Calculated properties

* Ni6FeMn (Fm-3m): r2SCAN unit cell volume 351.7 Å³, number of atoms in the cell 32
* Sr2Sb (I4/mmm): r²SCAN+rVV10 unit cell volume 445.1 Å³, number of formula units Z 4
* Y3LaO6 (Cm): PET-MAD-S 1.6 (machine-learned potential) unit cell volume (Z = 2) 287.2 Å³, volume per atom 14.36 Å³
* Cd4S3Se (I4/mmm): r2SCAN unit cell volume 335.3 Å³, number of formula units Z 2